Computed values

With CHGNet 0.3.0 (machine-learned potential), we obtain for rhombohedral Nb$_3$W$_3$Ga$_2$ intermetallic (No. 155) a conventional cell volume (hexagonal axes, 24 atoms) of 400.7 Å³. Calculations on orthorhombic indium gallium antimonide (InGa$_3$Sb$_4$) (No. 38) with SevenNet-0 (machine-learned potential) yield a conventional cell volume of 506.5 Å³, a number of formula units Z of 2 and a volume per atom of 31.66 Å³. Calculations on rocksalt TaC with MS2 yield a conventional cell volume (Z = 4) of 88.00 Å³. Calculations on orthorhombic ScRu intermetallic (No. 74) with r²SCAN yield a conventional cell volume of 132.8 Å³, a number of atoms in the cell of 8 and a volume per atom of 16.60 Å³. Calculations on Pd3In2Sn3 (R-3m) with PET-OMAD-S (machine-learned potential) yield a conventional cell volume (hexagonal axes, Z = 3) of 479.2 Å³. Calculations on trigonal tin lead selenide (SnPb$_2$Se$_3$) (No. 164) with PBEsol yield a conventional cell volume (Z = 1) of 166.3 Å³ and a volume per atom of 27.72 Å³. Calculations on monoclinic CaPtAl$_{11}$ intermetallic (No. 12) with r²SCAN yield a conventional cell volume of 445.6 Å³, a number of atoms in the cell of 26 and a volume per atom of 17.14 Å³. Calculations on orthorhombic TaMo$_3$Se$_2$S$_6$ (No. 25) with r2SCAN+rVV10 yield a conventional cell volume of 228.0 Å³ and a number of atoms in the cell of 12. With r2SCAN+rVV10, we obtain for NiSeI (P3m1) a conventional cell volume (Z = 1) of 67.56 Å³ and a volume per atom of 22.52 Å³. With LDA, we obtain for B1 HfC a conventional cell volume (Z = 4) of 95.77 Å³. With r²SCAN, we obtain for orthorhombic lithium titanium oxide (Li$_4$TiO$_4$) (No. 63) a conventional cell volume (36 atoms) of 356.0 Å³ and a volume per atom of 9.890 Å³. Calculations on BaSr11Fe8O24 (C2/m) with r²SCAN yield a conventional cell volume of 1223 Å³ and a number of formula units Z of 2.